DFT results

cesium tellurium iodide (Fm-3m, No. 225) by r2SCAN50 -> computed minimum direct band gap 4.122 eV
Rb3VO8C (Cm, No. 8) by r2SCAN -> distance to the convex hull 51 meV per atom, cohesive energy of the solid 4.67 eV/atom, crystallographic density Dx 3.45 g/cc
TaCsH2Cl8 (P-1, No. 2) by r2SCAN+rVV10 shifted to the HSE06 gap -> E_onset (direct absorption, α = 1/μm) 4.15 eV, computed onset–gap separation (E_onset − E_gap) 0.18 eV, E_onset (direct absorption, α = 10/μm) 4.30 eV, α at 589 nm (direct transitions only) 0.00 per μm, ideal solar cell efficiency for a 0.5 μm thick absorber with direct absorption only 0.0 %
IrNd3 (Pnma, No. 62) by r2SCAN -> product of resistivity and electron mean free path along the least favourable axis 31.4 ×10⁻¹⁶ Ω m², degree of transport spin polarisation 8 %
Bi2CdYbCs2 (P-4m2, No. 115) by r2SCAN+rVV10 -> volume per atom 40 Å3/atom
Ag2InGaTe4 (I-42m), (100) surface, 6.3 Å film by PBEsol -> surface energy σ 0.4 J m⁻²
MnCa2I6 (R-3, No. 148), nanosheet, 1L by BEEF-vdW -> surface electron affinity 4.2 eV
ZnMn3C2 (P6_3/mmc, No. 194) by r2SCAN -> λ at the reflectance dip 420 nm, reflectance at the local minimum of the reflection spectrum 43 %
MnNa2Se3 (C2/m, No. 12) by r2SCAN with spin–orbit coupling -> Mn orbital moment for magnetization along the b axis 0.022 Bohr magnetons
G-phase Al16Ni7Ti6 by r2SCAN -> ε′(633 nm) 3.7, imaginary part of the dielectric function at 633 nm 26
Y2Co3Ge5 (Ibam) by r2SCAN -> product of resistivity and electron mean free path along the least favourable axis 24.8 ×10⁻¹⁶ Ω m², degree of transport spin polarisation 21 %
hilgardite-1A (Ca2B5O9Cl·H2O) by r2SCAN -> Raman shift of the strongest line 3510 cm-1, strongest Raman peak area as % of total spectral area 24, Raman efficiency dS/dΩ of the most intense line 30 ×10⁻⁹ per cm per sr, sum of the scattering efficiencies of all Raman lines 120 ×10⁻⁹ per cm per sr, mean ε∞ 2.74
SrZn2Si2 (I4/mmm) by r2SCAN (remark: metallic, and in good metals electrons carry most of the heat) -> K/μ 1.50, P-wave velocity VP 5.32 km s⁻¹, shear wave velocity 3.16 km s⁻¹, mean sound velocity vm 3.50 km s⁻¹, Debye temperature (ΘD) 391 K, glass limit of κ_lat 0.91 W m⁻¹ K⁻¹
NbBa3LiO6 (R-3c, No. 167) by r2SCAN -> distance to the convex hull 0.0 meV per atom, cohesive energy of the solid 5.77 eV/atom, crystallographic density Dx 5.70 g/cc
AuCsFr2F6 (Fm-3m, No. 225) by r2SCAN (remark: doubtful) -> frequency of the lowest Γ-point optical mode (negative values denote imaginary frequencies) -266.7 cm-1
NbZrBiO6 (P-31c, No. 163) by r2SCAN with spin–orbit coupling -> valence-band spin splitting 0.00 meV, valence-band spin-splitting coefficient α 0.00 eV Å, SOC-induced conduction-band spin splitting 0.00 meV, spin-splitting coefficient αCB 0.00 eV Å